Within DFT-r2SCAN, Mn1 Ru4 V5 [No. 123] is found to have a n(V 3d) per atom summed over filled states of 3.8, a centroid of the occupied V 3d PDOS (E$_F$ = 0) of -2.59 eV, a n(Mn 3d) per atom summed over filled states of 5.8, a centroid of the occupied Mn 3d PDOS (E$_F$ = 0) of -2.65 eV, a n(Ru 4d) per atom summed over filled states of 7.3 and a centroid of the occupied Ru 4d PDOS (E$_F$ = 0) of -3.54 eV.
Ga2 Ge1 Sr1 Zn1 [No. 44] was studied in DFT-r2SCAN, where its n(Ge 4s) per atom summed over filled states equals 1.4, its centroid of the occupied Ge 4s PDOS (E$_F$ = 0) equals -8.97 eV, its n(Ge 4p) per atom summed over filled states equals 3.4 and its centroid of the occupied Ge 4p PDOS (E$_F$ = 0) equals -3.22 eV.
Within r2SCAN+rVV10, Ba3 Ca1 O12 Zr4 [No. 107] is found to have a shear modulus of 91 GPa and an E-modulus of 227 GPa.
Within SevenNet-l3i5 (machine-learned potential), Hg2 O1 Te1 [No. 122] (remark: doubtful: it relaxed to a cell whose proportions differ from the given one's by over 8%) is found to have a volume of 25.6 Å³ per atom.
Within DFT-r2SCAN, Al1 Li5 O8 Si2 [No. 5] is found to have a hole effective mass at 19° from [10−1] of 3.9 m_e and a hole effective mass along the b axis of 4.1 m_e.
Within DFT-r2SCAN, Fe2 V1 W1 [No. 123] is found to have a volume-normalized absorption cross section of a small nanosphere in water (400–700 nm) of 12 μm²/μm³ and a volume-normalized absorption cross section of a small nanosphere in water (700–1350 nm) of 3.9 μm²/μm³.
Within DFT-r2SCAN, La2NiGaSi2 [Imm2] is found to have a C$_{44}$ of 57.6 GPa, a C$_{55}$ of 37.8 GPa and a C$_{66}$ of 56.6 GPa.
The (11-1) surface of Cu2 Mg1 S1 Si1 Te3 [No. 8] (a half-occupied layer of Mg termination above S, from the bulk band edges) was studied in DFT-HSE06, where its surface electron affinity (EA) equals 4.23 eV.
Within DFT-HSE06, cubic NaMgF$_3$ is found to have a theoretical bandgap of 8.35 eV.
Br2 Cd1 Cl2 Rb2 [No. 139] was studied in r2SCAN + spin-orbit coupling, where its valence-band spin splitting equals 0.00 meV, its spin-splitting parameter α of the valence band equals 0.00 eV Å, its spin-orbit-induced spin splitting in the conduction band equals 0.00 meV and its spin-splitting strength α in the conduction band equals 0.00 eV Å.
Within r2SCAN+SOC, Magnéli phase V$_9$O$_{17}$ is found to have a maximum absolute local orbital moment of 0.024 μ_B.
B2 C1 N1 Pd2 Y2 [No. 99] was studied in DFT-r2SCAN, where its bulk modulus equals 169 GPa.
Ag7InSn2 [C2/m] was studied in PET-OMat-S (machine-learned potential), where its volume equals 19.8 Å³ per atom.
Within r2SCAN with HSE06 band edges, Al3Mn on amorphous HfO2 (remark: a learned potential made the glass; doubtful) is found to have a hole injection barrier of 4.478 eV.
Ni3Pt [P63/mmc] was studied in DFT (LDA) (remark: doubtful), where its magneto-crystalline anisotropy energy per atom (positive values indicate an easy axis) equals -0.077 meV atom⁻¹ and its K$_{MCA}$ (> 0 for an easy axis) equals -1.087 MJ/m³.
Within r2SCAN+rVV10 with HSE06 band edges, Sr at the Ag position in Ag2 Cd1 Se3 Si1 Te1 [No. 8] (growth conditions giving the lowest defect formation energy) is found to have an E$_{form}$ (E$_F$ at midgap) of 1.34 eV.